formula, space group, method, heat of formation [eV per atom]
Al5InN6, P-3m1, DFT-LDA, -1.27
Cu₅Ni₂O₈, "Immm, No. 71", r2SCAN meta-GGA, -0.77